Computed values

trigonal Ba3ZrNb2O9 (P-3m1) by DFT-r2SCAN => nearest-neighbour Nb–O distance 2.04 Å, nearest-neighbour Zr–O distance 2.11 Å, nearest-neighbour Ba–O distance 2.91 Å